Simulation summary

When C11H10O2 (space group P-1) is calculated with r2SCAN+rVV10, the energy above the convex hull is 161 meV/atom, the energy of cohesion is 5.15 eV atom⁻¹ and the density is 1.43 g/cm3.